Simulation summary

We ran r²SCAN on Sc9Ga3O2 [No. 164] and found that its electrons outside the atoms per formula unit is 0.59.
We ran r²SCAN on La12Ir6Sn [Im-3] and found that its electrons outside the atoms per formula unit is 0.62.
When CaLa2MgFe [P4/mmm] is calculated with r²SCAN, the electrons outside the atoms per formula unit is 0.21.
When Ti2NH [P3m1] is calculated with r²SCAN, the electrons outside the atoms per formula unit is 0.04.
We ran r²SCAN on Sc8Sn2Te [No. 12] and found that its electrons outside the atoms per formula unit is 0.71.
We ran r²SCAN on Y3InO [No. 139] and found that its electrons outside the atoms per formula unit is 0.09.
When LaMg9Al3 [No. 12] is calculated with r²SCAN, the electrons outside the atoms per formula unit is 0.71.
When SrCa2RhIn [P4/mmm] is calculated with r²SCAN, the electrons outside the atoms per formula unit is 0.27.
When Ba5Si2Sb [No. 140] is calculated with r²SCAN, the electrons outside the atoms per formula unit is 0.19.
When Ba6Zn2Ga [No. 71] is calculated with r²SCAN, the electrons outside the atoms per formula unit is 0.36.
We ran r2SCAN+rVV10 on Ba6BiSe4 [Cmcm] and found that its electrons outside the atoms per formula unit is 0.18.
We ran r²SCAN on Ba6MgAl2 [No. 71] and found that its electrons outside the atoms per formula unit is 0.43.